DFT results

compound, symmetry, method, result
In3PSb2, No. 156, PET-MAD-S 1.6 (machine-learned potential), unit cell volume (6 atoms) 190.4 Å³
Pd4SnPbGe2, Cc, LDA, unit cell volume (32 atoms) 556.9 Å³
AgPt, P4/nmm, HSE12, conventional cell volume 64.76 Å³; number of atoms in the cell 4
Ta2ZrWC2, P3m1, PBEsol, volume of the unit cell (Z = 1) 83.36 Å³
SrY2Te4, No. 12, r2SCAN+rVV10, cell volume (14 atoms) 510.4 Å³
LiPtInPb, No. 216, PBEsol, unit-cell volume 301.6 Å³; number of formula units Z 4; volume per atom 18.85 Å³
LaAgIn3, No. 107, PBEsol, cell volume 248.1 Å³; number of atoms in the cell 10
Ba2NdRuO6, No. 12, r2SCAN, cell volume V 307.6 Å³; number of formula units Z 2; volume per atom 15.38 Å³